Q: What does r2SCAN+rVV10 give for Ni₃MnTe₈ [C2/m]?
A: The largest spin moment within a sphere is 3.47 μB.

Q: What does r2SCAN+U give for FeP₂O₇ [P2₁]?
A: The largest spin moment within a sphere is 4.05 μB, the mean spin splitting in the top 1 eV of filled states is 0.026 eV and the mean spin splitting in the bottom 1 eV of empty states is 0.026 eV.

Task: estimate the DFT (r2SCAN) result for GdCu₂Ge₂ [I4/mmm].
Answer: largest spin moment within a sphere 7.09 μB

Task: estimate the r2SCAN+U result for Mn3SnO8 [P2].
Answer: largest spin moment within a sphere 2.60 μB

Q: What does r2SCAN+U give for RhMoO4 [I41md]?
A: The largest spin moment within a sphere is 0.70 μB and the best other order less best altermagnet is -21 meV per magnetic atom.

Q: What does DFT (r2SCAN) give for MnInTiSe₃ [P2₁/m]?
A: The largest spin moment within a sphere is 3.95 μB.

Task: estimate the DFT (r2SCAN) result for VFe₆Al₅ [C2/m].
Answer: largest spin moment within a sphere 2.09 μB

Task: estimate the DFT (r2SCAN) result for Y₂FeIr₄Ge₃ [P4̄m2].
Answer: largest spin moment within a sphere 2.95 μB